{"compound": "tetragonal Bi4Sc4Se3Te", "space_group": "I4mm", "method": "r²SCAN", "computed electronic band gap [eV]": 0.00}
{"compound": "monoclinic FeLi2O4Sn", "space_group": "C2/c", "method": "r²SCAN+U", "principal EFG component V_zz at the Fe site [×10²¹ V/m²]": 14.3, "η of the EFG at Fe": 0.19, "principal EFG component V_zz at the Sn site [×10²¹ V/m²]": -9.51, "η of the EFG at Sn": 0.56}
{"compound": "cubic AlMgRhTi", "space_group": "F-43m", "method": "r²SCAN", "remark": "signs depend on the cell's orientation", "ionic part of the EO coefficient r41 [pm/V]": -0.22}
{"compound": "Y4BiSb3", "space_group": "R-3m", "method": "r²SCAN", "shear modulus G [GPa]": 39, "modulus of elasticity [GPa]": 97}
{"compound": "hexagonal AlC2Nb3", "space_group": "P6_3/mmc", "method": "r²SCAN", "rms vibrational amplitude of niobium in the c direction at 298 K [Å]": 0.052, "rms displacement of Nb perpendicular to c at 298 K [Å]": 0.049, "rms vibrational amplitude of aluminum in the c direction at 298 K [Å]": 0.060, "rms displacement of Al perpendicular to c at 298 K [Å]": 0.091, "rms vibrational amplitude of carbon in the c direction at 298 K [Å]": 0.061, "rms displacement of C perpendicular to c at 298 K [Å]": 0.058}
{"compound": "orthorhombic Mo2NiPt", "space_group": "Pmm2", "system": "at 6 GPa", "method": "HSE06", "volume [Å3/atom]": 13.7}
{"compound": "tetragonal CdCu4S8Sn2Zn", "space_group": "P-42m", "system": "Cu-site vacancy", "method": "r²SCAN with HSE06 band edges", "(0/−) charge transition level above the VBM [eV]": 0.06, "(0/−) charge transition level below the CBM [eV]": 1.07}
{"compound": "Si3PH9", "space_group": "P21/c", "method": "r²SCAN+rVV10", "distance to the convex hull [meV atom⁻¹]": 8, "cohesion energy [eV per atom]": 3.02, "volumetric mass density [g/cc]": 1.17}